DFT results

Cu3SbS4 (space group No. 215) / optPBE-vdW / unit-cell volume 163.3 Å³ / number of atoms in the cell 8 / volume per atom 20.41 Å³
SnSi2O6 (space group Ima2) / r2SCAN / unit-cell volume (Z = 4) 531.6 Å³
ordered Mg0.2Hg0.8S (space group No. 186) / PBEsol / unit-cell volume (20 atoms) 498.7 Å³
TaPdPtCu (space group I-4m2) / r2SCAN / unit-cell volume 117.1 Å³ / number of atoms in the cell 8
Li2MgMnF6 (space group No. 146) / r²SCAN+U / unit-cell volume (hexagonal axes) 313.8 Å³ / number of formula units Z 3 / volume per atom 10.46 Å³
4H-silicon / MEAM (force field) / unit-cell volume (8 atoms) 160.7 Å³
Zr3Pd2In (space group No. 123) / r2SCAN / unit-cell volume (6 atoms) 118.1 Å³ / volume per atom 19.69 Å³
barringerite (diiron phosphide) / vdW-DF2 / unit-cell volume (Z = 3) 107.6 Å³ / volume per atom 11.96 Å³